r2SCAN run on Gd2Nb3Ge4 (Pnma) finished: conventional cell volume = 688.3 Å³, number of atoms in the cell = 36